Computed values

a-Si0.47Al0.46Ti0.07O1.493N0.185; a learned potential; mass per unit volume: 2.659 g/cm³; total atom concentration: 77.344 atoms/nm³; mean coordination of the cations: 4.211
alpha-ZrSi [Pnma]; r²SCAN+rVV10; theoretical density: 5.64 g/cm³; energy relative to competing phases: -104 meV atom⁻¹; cohesive energy: 6.40 eV/atom; total DOS at the Fermi energy: 0.22 per eV per atom [observed: density = 5.65 g/cm³ (FeB type, x-ray)]
orthorhombic GeBr2 [Pnma]; r²SCAN+rVV10; theoretical density: 3.92 g/cm³; energy relative to competing phases: 8 meV atom⁻¹; cohesive energy: 2.90 eV/atom
rhombohedral In2TeS2 [R3m]; r²SCAN+rVV10; theoretical density: 5.15 g/cm³; energy relative to competing phases: 64 meV atom⁻¹; cohesive energy: 3.38 eV/atom